Simulation summary

NbWIr₆ (P-6m2, no. 187) was studied in DFT-r2SCAN, where its single-crystal elastic constant C11 equals 645 GPa, its single-crystal elastic constant C12 equals 205 GPa, its single-crystal elastic constant C13 equals 210 GPa, its single-crystal elastic constant C33 equals 702 GPa and its single-crystal elastic constant C44 equals 180 GPa. C₁₄H₁₂CuN₆NiO₂ (C2/c, no. 15) was studied in r2SCAN+rVV10, where its single-crystal elastic constant C11 equals 36.3 GPa, its single-crystal elastic constant C12 equals 36.1 GPa, its single-crystal elastic constant C13 equals 28.9 GPa, its single-crystal elastic constant C22 equals 80.9 GPa, its single-crystal elastic constant C23 equals 38.7 GPa and its single-crystal elastic constant C33 equals 39.7 GPa.